Calculated properties

SrCuNb2O6F (I-4m2), electrons; r²SCAN + spin-orbit coupling (remark: The undoped crystal's own electrons and holes change the coefficient by 10 μV/K or more up to 10¹⁹ per cm³ at 300 K, up to 10²⁰ at 600 K and up to 10²⁰ at 900 K, and the second set's often at heavier doping and lower temperature too. Those values hang on the gap, and on giving electrons and holes the same relaxation time. r2SCAN usually makes a gap too narrow. HSE06 gives these bands a gap of 1.28 eV); thermopower at 300 K for a doping level of 1e+18 cm⁻³: -306 uV/K; thermopower at 300 K for a doping level of 1e+19 cm⁻³: -299 uV/K; thermopower at 300 K for a doping level of 1e+20 cm⁻³: -153 uV/K; thermopower at 300 K for a doping level of 1e+21 cm⁻³: -24 uV/K
NO3Br (P212121), electrons; r²SCAN + spin-orbit coupling; thermopower at 300 K for a doping level of 1e+18 cm⁻³: -648 uV/K; thermopower at 300 K for a doping level of 1e+19 cm⁻³: -450 uV/K; thermopower at 300 K for a doping level of 1e+20 cm⁻³: -256 uV/K; thermopower at 300 K for a doping level of 1e+21 cm⁻³: -98 uV/K
ZnTa2O6 (C2/m), electrons; HSE06 + spin-orbit coupling; thermopower at 300 K for a doping level of 1e+18 cm⁻³: -725 uV/K; thermopower at 300 K for a doping level of 1e+19 cm⁻³: -528 uV/K; thermopower at 300 K for a doping level of 1e+20 cm⁻³: -336 uV/K; thermopower at 300 K for a doping level of 1e+21 cm⁻³: -165 uV/K
orthorhombic BaH2, negative charge carriers (e⁻); HSE06 + spin-orbit coupling; thermopower at 300 K for a doping level of 1e+18 cm⁻³: -553 uV/K; thermopower at 300 K for a doping level of 1e+19 cm⁻³: -356 uV/K; thermopower at 300 K for a doping level of 1e+20 cm⁻³: -171 uV/K; thermopower at 300 K for a doping level of 1e+21 cm⁻³: -50 uV/K
tetragonal Cu2MgSiSe4 (No. 121), negative charge carriers (e⁻); r²SCAN + spin-orbit coupling; thermopower at 300 K for a doping level of 1e+18 cm⁻³: -266 uV/K; thermopower at 300 K for a doping level of 1e+19 cm⁻³: -102 uV/K; thermopower at 300 K for a doping level of 1e+20 cm⁻³: -29 uV/K
trigonal KNaTeO3·3H2O (No. 159), positive charge carriers (holes); HSE06 + spin-orbit coupling; thermopower at 300 K for a doping level of 1e+18 cm⁻³: 749 uV/K; thermopower at 300 K for a doping level of 1e+19 cm⁻³: 551 uV/K; thermopower at 300 K for a doping level of 1e+20 cm⁻³: 352 uV/K; thermopower at 300 K for a doping level of 1e+21 cm⁻³: 148 uV/K
Ge3SeS2 (P21/m), electrons; r²SCAN + spin-orbit coupling (remark: The undoped crystal's own electrons and holes change the coefficient by 10 μV/K or more up to 10¹⁹ per cm³ at 900 K, and the second set's often at heavier doping and lower temperature too. Those values hang on the gap, and on giving electrons and holes the same relaxation time. r2SCAN usually makes a gap too narrow. HSE06 gives these bands a gap of 0.88 eV); thermopower at 300 K for a doping level of 1e+18 cm⁻³: -385 uV/K; thermopower at 300 K for a doping level of 1e+19 cm⁻³: -200 uV/K; thermopower at 300 K for a doping level of 1e+20 cm⁻³: -77 uV/K; thermopower at 300 K for a doping level of 1e+21 cm⁻³: -60 uV/K
monoclinic Ba(N3)2 (No. 11), positive charge carriers (holes); r²SCAN + spin-orbit coupling (remark: The holes are so heavy that they may hop rather than move in bands, which the calculation assumes); thermopower at 300 K for a doping level of 1e+18 cm⁻³: 684 uV/K; thermopower at 300 K for a doping level of 1e+19 cm⁻³: 486 uV/K; thermopower at 300 K for a doping level of 1e+20 cm⁻³: 290 uV/K; thermopower at 300 K for a doping level of 1e+21 cm⁻³: 124 uV/K
CaMgGeO4 (Pnma), holes; r²SCAN + spin-orbit coupling; thermopower at 300 K for a doping level of 1e+18 cm⁻³: 714 uV/K; thermopower at 300 K for a doping level of 1e+19 cm⁻³: 516 uV/K; thermopower at 300 K for a doping level of 1e+20 cm⁻³: 321 uV/K; thermopower at 300 K for a doping level of 1e+21 cm⁻³: 146 uV/K
monoclinic ordered ZnSiAs0.5P1.5 (No. 5), negative charge carriers (e⁻); HSE06 + spin-orbit coupling; thermopower at 300 K for a doping level of 1e+18 cm⁻³: -463 uV/K; thermopower at 300 K for a doping level of 1e+19 cm⁻³: -273 uV/K; thermopower at 300 K for a doping level of 1e+20 cm⁻³: -117 uV/K; thermopower at 300 K for a doping level of 1e+21 cm⁻³: -33 uV/K
monoclinic BiInSe2 (No. 12), positive charge carriers (holes); HSE06 + spin-orbit coupling; thermopower at 300 K for a doping level of 1e+18 cm⁻³: 21 uV/K; thermopower at 300 K for a doping level of 1e+19 cm⁻³: 22 uV/K; thermopower at 300 K for a doping level of 1e+20 cm⁻³: 25 uV/K; thermopower at 300 K for a doping level of 1e+21 cm⁻³: 7 uV/K
monoclinic Nb2PdS5 (No. 12), negative charge carriers (e⁻); r²SCAN + spin-orbit coupling (remark: The undoped crystal's own electrons and holes change the coefficient by 10 μV/K or more up to 10²⁰ per cm³ at 300 K, up to 10²¹ at 600 K and up to 10²¹ at 900 K, and the second set's often at heavier doping and lower temperature too. Those values, of which some even have their sign reversed, hang on the overlap, and on giving electrons and holes the same relaxation time. r2SCAN can close a real gap. HSE06 gives these bands no gap); thermopower at 300 K for a doping level of 1e+18 cm⁻³: 9 uV/K; thermopower at 300 K for a doping level of 1e+19 cm⁻³: 8 uV/K; thermopower at 300 K for a doping level of 1e+20 cm⁻³: 5 uV/K; thermopower at 300 K for a doping level of 1e+21 cm⁻³: -27 uV/K
Wadsley–Roth Nb12WO33, positive charge carriers (holes); r²SCAN + spin-orbit coupling (remark: The holes are so heavy that they may hop rather than move in bands, which the calculation assumes); thermopower at 300 K for a doping level of 1e+18 cm⁻³: 691 uV/K; thermopower at 300 K for a doping level of 1e+19 cm⁻³: 492 uV/K; thermopower at 300 K for a doping level of 1e+20 cm⁻³: 295 uV/K; thermopower at 300 K for a doping level of 1e+21 cm⁻³: 108 uV/K
rhombohedral SrBiO3 (No. 146), positive charge carriers (holes); HSE06 + spin-orbit coupling (remark: The holes are so heavy that they may hop rather than move in bands, which the calculation assumes); thermopower at 300 K for a doping level of 1e+18 cm⁻³: 826 uV/K; thermopower at 300 K for a doping level of 1e+19 cm⁻³: 628 uV/K; thermopower at 300 K for a doping level of 1e+20 cm⁻³: 429 uV/K; thermopower at 300 K for a doping level of 1e+21 cm⁻³: 227 uV/K
Ge2AsS2 (C2/m), holes; r²SCAN + spin-orbit coupling (remark: The undoped crystal's own electrons and holes change the coefficient by 10 μV/K or more up to 10²¹ per cm³ at 300 K, up to 10²¹ at 600 K and up to 10²¹ at 900 K, and the second set's often at heavier doping and lower temperature too. Those values hang on the overlap, and on giving electrons and holes the same relaxation time. r2SCAN can close a real gap. HSE06 gives these bands no gap); thermopower at 300 K for a doping level of 1e+18 cm⁻³: 6 uV/K; thermopower at 300 K for a doping level of 1e+20 cm⁻³: 5 uV/K; thermopower at 300 K for a doping level of 1e+21 cm⁻³: 2 uV/K
monoclinic ordered ZnSnSb0.5As1.5 (No. 5), positive charge carriers (holes); HSE06 + spin-orbit coupling; thermopower at 300 K for a doping level of 1e+18 cm⁻³: 344 uV/K; thermopower at 300 K for a doping level of 1e+19 cm⁻³: 176 uV/K; thermopower at 300 K for a doping level of 1e+20 cm⁻³: 78 uV/K; thermopower at 300 K for a doping level of 1e+21 cm⁻³: 32 uV/K
K2CdCr2O8·2H2O (P-1), holes; HSE06 + spin-orbit coupling; thermopower at 300 K for a doping level of 1e+18 cm⁻³: 630 uV/K; thermopower at 300 K for a doping level of 1e+19 cm⁻³: 432 uV/K; thermopower at 300 K for a doping level of 1e+20 cm⁻³: 240 uV/K; thermopower at 300 K for a doping level of 1e+21 cm⁻³: 82 uV/K
LuBiO4 (P21/c), holes; r²SCAN + spin-orbit coupling (remark: The undoped crystal's own electrons and holes change the coefficient by 10 μV/K or more up to 10¹⁹ per cm³ at 900 K, and the second set's often at heavier doping and lower temperature too. Those values, of which some even have their sign reversed, hang on the gap, and on giving electrons and holes the same relaxation time. r2SCAN usually makes a gap too narrow. HSE06 gives these bands a gap of 2.15 eV; The holes are so heavy that they may hop rather than move in bands, which the calculation assumes); thermopower at 300 K for a doping level of 1e+18 cm⁻³: 719 uV/K; thermopower at 300 K for a doping level of 1e+19 cm⁻³: 521 uV/K; thermopower at 300 K for a doping level of 1e+20 cm⁻³: 323 uV/K; thermopower at 300 K for a doping level of 1e+21 cm⁻³: 139 uV/K
rhombohedral Sc6TeO12 (No. 148), positive charge carriers (holes); r²SCAN + spin-orbit coupling; thermopower at 300 K for a doping level of 1e+18 cm⁻³: 769 uV/K; thermopower at 300 K for a doping level of 1e+19 cm⁻³: 571 uV/K; thermopower at 300 K for a doping level of 1e+20 cm⁻³: 375 uV/K; thermopower at 300 K for a doping level of 1e+21 cm⁻³: 187 uV/K
monoclinic HfS3 (No. 11), positive charge carriers (holes); HSE06 + spin-orbit coupling; thermopower at 300 K for a doping level of 1e+18 cm⁻³: 607 uV/K; thermopower at 300 K for a doping level of 1e+19 cm⁻³: 410 uV/K; thermopower at 300 K for a doping level of 1e+20 cm⁻³: 217 uV/K; thermopower at 300 K for a doping level of 1e+21 cm⁻³: 60 uV/K
ZrMo2O8 (C2/m), holes; r²SCAN + spin-orbit coupling; thermopower at 300 K for a doping level of 1e+18 cm⁻³: 683 uV/K; thermopower at 300 K for a doping level of 1e+19 cm⁻³: 486 uV/K; thermopower at 300 K for a doping level of 1e+20 cm⁻³: 292 uV/K; thermopower at 300 K for a doping level of 1e+21 cm⁻³: 126 uV/K
monoclinic Sr3Si2As4 (No. 15), negative charge carriers (e⁻); HSE06 + spin-orbit coupling; thermopower at 300 K for a doping level of 1e+18 cm⁻³: -434 uV/K; thermopower at 300 K for a doping level of 1e+19 cm⁻³: -242 uV/K; thermopower at 300 K for a doping level of 1e+20 cm⁻³: -99 uV/K; thermopower at 300 K for a doping level of 1e+21 cm⁻³: -34 uV/K
pyrite-type MgSe2 (No. 205), positive charge carriers (holes); HSE06 + spin-orbit coupling; thermopower at 300 K for a doping level of 1e+18 cm⁻³: 631 uV/K; thermopower at 300 K for a doping level of 1e+19 cm⁻³: 433 uV/K; thermopower at 300 K for a doping level of 1e+20 cm⁻³: 237 uV/K; thermopower at 300 K for a doping level of 1e+21 cm⁻³: 70 uV/K
orthorhombic K2AuP (No. 63), negative charge carriers (e⁻); HSE06 + spin-orbit coupling; thermopower at 300 K for a doping level of 1e+18 cm⁻³: -378 uV/K; thermopower at 300 K for a doping level of 1e+19 cm⁻³: -191 uV/K; thermopower at 300 K for a doping level of 1e+20 cm⁻³: -61 uV/K
Ca4MgSi2N6 (Fddd), holes; r²SCAN + spin-orbit coupling; thermopower at 300 K for a doping level of 1e+18 cm⁻³: 671 uV/K; thermopower at 300 K for a doping level of 1e+19 cm⁻³: 473 uV/K; thermopower at 300 K for a doping level of 1e+20 cm⁻³: 276 uV/K; thermopower at 300 K for a doping level of 1e+21 cm⁻³: 83 uV/K
trigonal Ba3In2WO9 (No. 164), negative charge carriers (e⁻); HSE06 + spin-orbit coupling; thermopower at 300 K for a doping level of 1e+18 cm⁻³: -760 uV/K; thermopower at 300 K for a doping level of 1e+19 cm⁻³: -562 uV/K; thermopower at 300 K for a doping level of 1e+20 cm⁻³: -364 uV/K; thermopower at 300 K for a doping level of 1e+21 cm⁻³: -166 uV/K